{"formula": "M-type LuTaO4", "sg": "C2/c", "xc": "r²SCAN", "α_a (300 K) [ppm/°C]": 17.0, "thermal expansion coefficient along the b axis at 300 K [ppm/°C]": 8.7, "α_c(300 K) [ppm/°C]": 7.3}